BaLi3 (Fm-3m) by r²SCAN (remark: doubtful: it includes the strain energy of another functional's geometry) => mixing enthalpy (reference states: Ba and Li, both in space group Im-3m) 102.0 meV per atom